First-principles data

- Ca2Pd3Zn14 in R-3m: DFT-r2SCAN unit cell volume (hexagonal axes) 913.7 Å³, number of atoms in the cell 57
- monoclinic Pb4Sr2TeSe5 in #12: DFT-HSE06 unit cell volume (24 atoms) 741.2 Å³, volume per atom 30.88 Å³
- rhombohedral InAlO3 in #161: MACE-MPA-0+D3(BJ) (machine-learned potential) unit cell volume (hexagonal axes) 309.7 Å³, number of formula units Z 6
- monoclinic AgBaBr6 in #12: PET-MAD-S 1.6 (machine-learned potential) unit cell volume 513.7 Å³, number of atoms in the cell 16, volume per atom 32.11 Å³
- monoclinic Pb5Y4Ge in #12: DFT-r2SCAN unit cell volume (Z = 2) 566.2 Å³
- triclinic PdTe2Cl6 in #2: r2SCAN+rVV10 unit cell volume (9 atoms) 251.5 Å³
- orthorhombic Ga2MgSiN4 in #31: DFT-PBE unit cell volume (Z = 2) 180.6 Å³
- TaSiC2 in P3m1: DFT-PBEsol unit cell volume 48.77 Å³, number of formula units Z 1
- tetragonal SnIn2CdAs4 in #121: r2SCAN+rVV10 unit cell volume (16 atoms) 448.8 Å³
- In3AsSb2 in I-4m2: DFT-PBE unit cell volume (12 atoms) 409.8 Å³
- tetragonal SnInAgSe4 in #82: r2SCAN+rVV10 unit cell volume (Z = 2) 389.2 Å³
- Mn3NTe in Pm-3m: DFT-r2SCAN unit cell volume (5 atoms) 75.65 Å³, volume per atom 15.13 Å³